DFT results

We ran r2SCAN+SOC on electrons in SnSrSi3O9 (space group P-6c2, hexagonal) and found that its Seebeck coefficient at 600 K (doping 1e+18 per cm³) is -495 μV/K, its Seebeck coefficient at 600 K (doping 1e+19 per cm³) is -299 μV/K and its Seebeck coefficient at 600 K (doping 1e+20 per cm³) is -125 μV/K.
We ran r2SCAN+SOC on holes in chalcopyrite BeGeN2 and found that its Seebeck coefficient at 600 K (doping 1e+18 per cm³) is 718 μV/K, its Seebeck coefficient at 600 K (doping 1e+19 per cm³) is 520 μV/K, its Seebeck coefficient at 600 K (doping 1e+20 per cm³) is 325 μV/K and its Seebeck coefficient at 600 K (doping 1e+21 per cm³) is 147 μV/K.
When holes in Hf3CeO8 (space group P-1, triclinic) is calculated with r2SCAN+SOC, the Seebeck coefficient at 600 K (doping 1e+18 per cm³) is 786 μV/K, the Seebeck coefficient at 600 K (doping 1e+19 per cm³) is 588 μV/K, the Seebeck coefficient at 600 K (doping 1e+20 per cm³) is 390 μV/K and the Seebeck coefficient at 600 K (doping 1e+21 per cm³) is 194 μV/K.
When holes in Zr2O9As2 (space group C2/m, monoclinic) is calculated with r2SCAN+SOC, the Seebeck coefficient at 600 K (doping 1e+18 per cm³) is 779 μV/K, the Seebeck coefficient at 600 K (doping 1e+19 per cm³) is 580 μV/K, the Seebeck coefficient at 600 K (doping 1e+20 per cm³) is 383 μV/K and the Seebeck coefficient at 600 K (doping 1e+21 per cm³) is 189 μV/K.
We ran r2SCAN+SOC on holes in Bi2SrO4 (space group R-3m, rhombohedral) and found that its Seebeck coefficient at 600 K (doping 1e+18 per cm³) is 755 μV/K, its Seebeck coefficient at 600 K (doping 1e+19 per cm³) is 556 μV/K, its Seebeck coefficient at 600 K (doping 1e+20 per cm³) is 358 μV/K and its Seebeck coefficient at 600 K (doping 1e+21 per cm³) is 162 μV/K.
We ran r2SCAN+SOC on holes in rutile SnO2 and found that its Seebeck coefficient at 600 K (doping 1e+18 per cm³) is 643 μV/K, its Seebeck coefficient at 600 K (doping 1e+19 per cm³) is 446 μV/K, its Seebeck coefficient at 600 K (doping 1e+20 per cm³) is 253 μV/K and its Seebeck coefficient at 600 K (doping 1e+21 per cm³) is 101 μV/K.
When electrons in Ag3NSeO3 (space group R3c, rhombohedral) is calculated with r2SCAN+SOC (remark: The undoped crystal's own electrons and holes change the coefficient by 10 μV/K or more up to 10¹⁸ per cm³ at 900 K, and the second set's often at heavier doping and lower temperature too. Those values hang on the gap, and on giving electrons and holes the same relaxation time. r2SCAN usually makes a gap too narrow. HSE06 gives these bands a gap of 1.84 eV), the Seebeck coefficient at 600 K (doping 1e+18 per cm³) is -488 μV/K, the Seebeck coefficient at 600 K (doping 1e+19 per cm³) is -292 μV/K and the Seebeck coefficient at 600 K (doping 1e+20 per cm³) is -120 μV/K.
We ran r2SCAN+SOC on electrons in Cs2PoBr6 (space group Fm-3m, cubic) and found that its Seebeck coefficient at 600 K (doping 1e+18 per cm³) is -683 μV/K, its Seebeck coefficient at 600 K (doping 1e+19 per cm³) is -486 μV/K, its Seebeck coefficient at 600 K (doping 1e+20 per cm³) is -291 μV/K and its Seebeck coefficient at 600 K (doping 1e+21 per cm³) is -102 μV/K.
We ran r2SCAN+SOC on electrons in ZrCuKS3 (space group Cmcm, orthorhombic) (remark: The undoped crystal's own electrons and holes change the coefficient by 10 μV/K or more up to 10¹⁹ per cm³ at 900 K, and the second set's often at heavier doping and lower temperature too. Those values hang on the gap, and on giving electrons and holes the same relaxation time. r2SCAN usually makes a gap too narrow. HSE06 gives these bands a gap of 1.49 eV) and found that its Seebeck coefficient at 600 K (doping 1e+18 per cm³) is -696 μV/K, its Seebeck coefficient at 600 K (doping 1e+19 per cm³) is -504 μV/K, its Seebeck coefficient at 600 K (doping 1e+20 per cm³) is -306 μV/K and its Seebeck coefficient at 600 K (doping 1e+21 per cm³) is -109 μV/K.
When holes in Al11O15N (space group P1, triclinic) is calculated with HSE06+SOC, the Seebeck coefficient at 600 K (doping 1e+18 per cm³) is 748 μV/K, the Seebeck coefficient at 600 K (doping 1e+19 per cm³) is 550 μV/K, the Seebeck coefficient at 600 K (doping 1e+20 per cm³) is 351 μV/K and the Seebeck coefficient at 600 K (doping 1e+21 per cm³) is 151 μV/K.
When electrons in scheelite-type VYO4 is calculated with HSE06+SOC, the Seebeck coefficient at 600 K (doping 1e+18 per cm³) is -820 μV/K, the Seebeck coefficient at 600 K (doping 1e+19 per cm³) is -621 μV/K, the Seebeck coefficient at 600 K (doping 1e+20 per cm³) is -423 μV/K and the Seebeck coefficient at 600 K (doping 1e+21 per cm³) is -230 μV/K.
When holes in molybdomenite (PbSeO3) is calculated with r2SCAN+SOC, the Seebeck coefficient at 600 K (doping 1e+18 per cm³) is 687 μV/K, the Seebeck coefficient at 600 K (doping 1e+19 per cm³) is 488 μV/K, the Seebeck coefficient at 600 K (doping 1e+20 per cm³) is 292 μV/K and the Seebeck coefficient at 600 K (doping 1e+21 per cm³) is 113 μV/K.
We ran HSE06+SOC on electrons in TcO3F (space group P21/c) and found that its Seebeck coefficient at 600 K (doping 1e+18 per cm³) is -783 μV/K, its Seebeck coefficient at 600 K (doping 1e+19 per cm³) is -585 μV/K, its Seebeck coefficient at 600 K (doping 1e+20 per cm³) is -387 μV/K and its Seebeck coefficient at 600 K (doping 1e+21 per cm³) is -194 μV/K.
We ran r2SCAN+SOC on holes in RbSmO2 (space group R-3m) and found that its Seebeck coefficient at 600 K (doping 1e+18 per cm³) is 876 μV/K, its Seebeck coefficient at 600 K (doping 1e+19 per cm³) is 678 μV/K, its Seebeck coefficient at 600 K (doping 1e+20 per cm³) is 480 μV/K and its Seebeck coefficient at 600 K (doping 1e+21 per cm³) is 284 μV/K.
When holes in Ru2CaP2 (space group I4/mmm, tetragonal) is calculated with r2SCAN+SOC (remark: The undoped crystal's own electrons and holes change the coefficient by 10 μV/K or more up to 10²¹ per cm³ at 300 K, up to 10²¹ at 600 K and up to 10²¹ at 900 K, and the second set's often at heavier doping and lower temperature too. Those values, of which some even have their sign reversed, hang on the overlap, and on giving electrons and holes the same relaxation time. r2SCAN can close a real gap. HSE06 gives these bands no gap), the Seebeck coefficient at 600 K (doping 1e+18 per cm³) is -2 μV/K, the Seebeck coefficient at 600 K (doping 1e+19 per cm³) is -2 μV/K, the Seebeck coefficient at 600 K (doping 1e+20 per cm³) is -2 μV/K and the Seebeck coefficient at 600 K (doping 1e+21 per cm³) is -2 μV/K.
We ran HSE06+SOC on electrons in Bi2Se2S (space group Immm, orthorhombic) and found that its Seebeck coefficient at 600 K (doping 1e+18 per cm³) is -56 μV/K, its Seebeck coefficient at 600 K (doping 1e+19 per cm³) is -158 μV/K and its Seebeck coefficient at 600 K (doping 1e+20 per cm³) is -119 μV/K.
When holes in Bi2Sr5OS (space group P4/mmm, tetragonal) is calculated with HSE06+SOC, the Seebeck coefficient at 600 K (doping 1e+18 per cm³) is 417 μV/K, the Seebeck coefficient at 600 K (doping 1e+19 per cm³) is 226 μV/K and the Seebeck coefficient at 600 K (doping 1e+20 per cm³) is 67 μV/K.
We ran r2SCAN+SOC on holes in Bi2Ge3O9 (space group P6_3/m, hexagonal) and found that its Seebeck coefficient at 600 K (doping 1e+18 per cm³) is 652 μV/K, its Seebeck coefficient at 600 K (doping 1e+19 per cm³) is 454 μV/K, its Seebeck coefficient at 600 K (doping 1e+20 per cm³) is 260 μV/K and its Seebeck coefficient at 600 K (doping 1e+21 per cm³) is 96 μV/K.
We ran HSE06+SOC on electrons in Rb2Bi2Se3O9F2 (space group Cm, monoclinic) and found that its Seebeck coefficient at 600 K (doping 1e+18 per cm³) is -617 μV/K, its Seebeck coefficient at 600 K (doping 1e+19 per cm³) is -420 μV/K, its Seebeck coefficient at 600 K (doping 1e+20 per cm³) is -236 μV/K and its Seebeck coefficient at 600 K (doping 1e+21 per cm³) is -96 μV/K.
When electrons in GaPt2Hf2Sb (space group I-42d, tetragonal) is calculated with r2SCAN+SOC (remark: The undoped crystal's own electrons and holes change the coefficient by 10 μV/K or more up to 10¹⁸ per cm³ at 900 K, and the second set's often at heavier doping and lower temperature too. Those values hang on the gap, and on giving electrons and holes the same relaxation time. HSE06 gives these bands a gap of 1.20 eV), the Seebeck coefficient at 600 K (doping 1e+18 per cm³) is -659 μV/K, the Seebeck coefficient at 600 K (doping 1e+19 per cm³) is -462 μV/K, the Seebeck coefficient at 600 K (doping 1e+20 per cm³) is -271 μV/K and the Seebeck coefficient at 600 K (doping 1e+21 per cm³) is -107 μV/K.
When electrons in Rb2SiAs2 (space group Ibam, orthorhombic) is calculated with HSE06+SOC, the Seebeck coefficient at 600 K (doping 1e+18 per cm³) is -652 μV/K, the Seebeck coefficient at 600 K (doping 1e+19 per cm³) is -455 μV/K, the Seebeck coefficient at 600 K (doping 1e+20 per cm³) is -266 μV/K and the Seebeck coefficient at 600 K (doping 1e+21 per cm³) is -118 μV/K.
We ran HSE06+SOC on electrons in alpha-BaZrP2O8 and found that its Seebeck coefficient at 600 K (doping 1e+18 per cm³) is -743 μV/K, its Seebeck coefficient at 600 K (doping 1e+19 per cm³) is -545 μV/K, its Seebeck coefficient at 600 K (doping 1e+20 per cm³) is -346 μV/K and its Seebeck coefficient at 600 K (doping 1e+21 per cm³) is -148 μV/K.
We ran HSE06+SOC on holes in Ba2SrUO6 (space group P21/c) and found that its Seebeck coefficient at 600 K (doping 1e+18 per cm³) is 810 μV/K, its Seebeck coefficient at 600 K (doping 1e+19 per cm³) is 612 μV/K, its Seebeck coefficient at 600 K (doping 1e+20 per cm³) is 414 μV/K and its Seebeck coefficient at 600 K (doping 1e+21 per cm³) is 218 μV/K.
We ran HSE06+SOC on holes in LiSbF4 (space group P2_13, cubic) (remark: The holes are so heavy that they may hop rather than move in bands, which the calculation assumes) and found that its Seebeck coefficient at 600 K (doping 1e+18 per cm³) is 828 μV/K, its Seebeck coefficient at 600 K (doping 1e+19 per cm³) is 629 μV/K, its Seebeck coefficient at 600 K (doping 1e+20 per cm³) is 430 μV/K and its Seebeck coefficient at 600 K (doping 1e+21 per cm³) is 228 μV/K.
When electrons in Hf4Ca3SrO12 (space group Pm, monoclinic) is calculated with HSE06+SOC, the Seebeck coefficient at 600 K (doping 1e+18 per cm³) is -601 μV/K, the Seebeck coefficient at 600 K (doping 1e+19 per cm³) is -404 μV/K, the Seebeck coefficient at 600 K (doping 1e+20 per cm³) is -224 μV/K and the Seebeck coefficient at 600 K (doping 1e+21 per cm³) is -101 μV/K.
We ran r2SCAN+SOC on electrons in Sn2RbCl5 (space group I4/mcm, tetragonal) and found that its Seebeck coefficient at 600 K (doping 1e+18 per cm³) is -601 μV/K, its Seebeck coefficient at 600 K (doping 1e+19 per cm³) is -404 μV/K, its Seebeck coefficient at 600 K (doping 1e+20 per cm³) is -216 μV/K and its Seebeck coefficient at 600 K (doping 1e+21 per cm³) is -108 μV/K.
We ran HSE06+SOC on holes in Al2MgH8 (space group P-3m1, trigonal) and found that its Seebeck coefficient at 600 K (doping 1e+18 per cm³) is 782 μV/K, its Seebeck coefficient at 600 K (doping 1e+19 per cm³) is 584 μV/K, its Seebeck coefficient at 600 K (doping 1e+20 per cm³) is 386 μV/K and its Seebeck coefficient at 600 K (doping 1e+21 per cm³) is 198 μV/K.
We ran r2SCAN+SOC on electrons in Ga7BN8 (space group Cm) and found that its Seebeck coefficient at 600 K (doping 1e+18 per cm³) is -395 μV/K, its Seebeck coefficient at 600 K (doping 1e+19 per cm³) is -206 μV/K and its Seebeck coefficient at 600 K (doping 1e+20 per cm³) is -68 μV/K.
We ran r2SCAN+SOC on electrons in GaCdNd (space group P-62m, hexagonal) (remark: The undoped crystal's own electrons and holes change the coefficient by 10 μV/K or more up to 10²¹ per cm³ at 300 K, up to 10²¹ at 600 K and up to 10²¹ at 900 K, and the second set's often at heavier doping and lower temperature too. Those values hang on the overlap, and on giving electrons and holes the same relaxation time. r2SCAN can close a real gap. In the DFT code and without spin-orbit coupling, HSE06 gives these bands no gap) and found that its Seebeck coefficient at 600 K (doping 1e+18 per cm³) is -28 μV/K, its Seebeck coefficient at 600 K (doping 1e+19 per cm³) is -29 μV/K, its Seebeck coefficient at 600 K (doping 1e+20 per cm³) is -31 μV/K and its Seebeck coefficient at 600 K (doping 1e+21 per cm³) is -38 μV/K.
When electrons in CsPdCl3 (space group Ibam) is calculated with r2SCAN+SOC, the Seebeck coefficient at 600 K (doping 1e+18 per cm³) is -759 μV/K, the Seebeck coefficient at 600 K (doping 1e+19 per cm³) is -560 μV/K, the Seebeck coefficient at 600 K (doping 1e+20 per cm³) is -362 μV/K and the Seebeck coefficient at 600 K (doping 1e+21 per cm³) is -159 μV/K.
We ran HSE06+SOC on electrons in Ag2HgGeTeSe3 (space group Cm) and found that its Seebeck coefficient at 600 K (doping 1e+18 per cm³) is -248 μV/K and its Seebeck coefficient at 600 K (doping 1e+19 per cm³) is -118 μV/K.
We ran HSE06+SOC on electrons in ZrBi2CaO6 (space group R3, rhombohedral) and found that its Seebeck coefficient at 600 K (doping 1e+18 per cm³) is -658 μV/K, its Seebeck coefficient at 600 K (doping 1e+19 per cm³) is -460 μV/K, its Seebeck coefficient at 600 K (doping 1e+20 per cm³) is -265 μV/K and its Seebeck coefficient at 600 K (doping 1e+21 per cm³) is -94 μV/K.